Computed values

We ran r²SCAN on amorphous Zn51Al28In21 oxide (remark: a learned potential made the glass) and found that its static dielectric constant is 12.544.